Calculated properties

At the band alignment (HSE06, as a correction to r²SCAN+rVV10) level, the (01-12) face of rhombohedral InNb4Te4Se4 (R3m) shows a barrier height min(Φe, Φh) from InP at the HSE06 level of -0.41 eV, a HSE06 hole injection barrier from InP at the lowest-energy surface of -0.05 eV and an E_CBM − E_CBM(InP) for the most stable facet in HSE06 of -0.41 eV.